When monoclinic W<sub>4</sub>S<sub>4</sub>Te<sub>3</sub>Se in Cm, No. 8 is calculated with rev-vdW-DF2, the cell volume V is 502.0 Å³, the number of formula units Z is 2 and the volume per atom is 20.92 Å³.

When monoclinic Ir<sub>4</sub>YBiO<sub>12</sub> in C2/m, No. 12 is calculated with MACE-MPA-0 (machine-learned potential), the cell volume V (Z = 2) is 469.1 Å³.

We ran r²SCAN on tetragonal Sr<sub>2</sub>Au<sub>2</sub>Bi in P4/mbm, No. 127 and found that its cell volume V is 286.8 Å³ and its number of atoms in the cell is 10.

When monoclinic Pt<sub>2</sub>AgNiSi<sub>4</sub> in Pm, No. 6 is calculated with BLYP, the cell volume V is 131.0 Å³, the number of atoms in the cell is 8 and the volume per atom is 16.37 Å³.

We ran PET-MAD-S 1.6 (machine-learned potential) on tetragonal W<sub>2</sub>TiGeSi<sub>5</sub> in I4mm, No. 107 and found that its cell volume V is 247.6 Å³, its number of atoms in the cell is 18 and its volume per atom is 13.76 Å³.

We ran r²SCAN on hexagonal MoAu<sub>5</sub> in P-62m, No. 189 and found that its cell volume V is 103.2 Å³, its number of atoms in the cell is 6 and its volume per atom is 17.21 Å³.

We ran MS2 on monoclinic CaV<sub>2</sub>O<sub>6</sub> in C2/m, No. 12 and found that its cell volume V (18 atoms) is 262.6 Å³.

When cubic HfZr<sub>3</sub>S<sub>8</sub> in P-43m, No. 215 is calculated with MACE-MPA-0 (machine-learned potential), the cell volume V is 249.8 Å³ and the number of formula units Z is 1.

We ran rev-vdW-DF2 on orthorhombic WMoO<sub>6</sub> in Amm2, No. 38 and found that its cell volume V (16 atoms) is 203.7 Å³ and its volume per atom is 12.73 Å³.

When cubic FeMgIn<sub>3</sub> in Pm-3m, No. 221 is calculated with r²SCAN (remark: not the ground state; doubtful), the cell volume V (5 atoms) is 120.3 Å³.

When rhombohedral AlInS<sub>3</sub> in R3m, No. 160 is calculated with r²SCAN+D3(BJ), the cell volume V (hexagonal axes) is 320.4 Å³, the number of atoms in the cell is 15 and the volume per atom is 21.36 Å³.

When PbSn5Se6 in C2/m is calculated with SevenNet-l3i5 (machine-learned potential), the cell volume V is 676.7 Å³ and the number of formula units Z is 2.

We ran r²SCAN on Hf3PtN in Cmcm and found that its cell volume V is 328.4 Å³ and its number of atoms in the cell is 20.

When cubic Ba<sub>2</sub>TiSnO<sub>6</sub> in Fm-3m, No. 225 is calculated with WC, the cell volume V (Z = 4) is 537.8 Å³ and the volume per atom is 13.45 Å³.

When trigonal Cr<sub>2</sub>FeIr<sub>9</sub> in P-3m1, No. 164 is calculated with MACE-MPA-0 (machine-learned potential), the cell volume V is 168.2 Å³, the number of formula units Z is 1 and the volume per atom is 14.01 Å³.

We ran PET-OMAD-S (machine-learned potential) on hexagonal CuGa<sub>2</sub>SiN<sub>4</sub> in P-6m2, No. 187 and found that its cell volume V is 82.49 Å³ and its number of formula units Z is 1.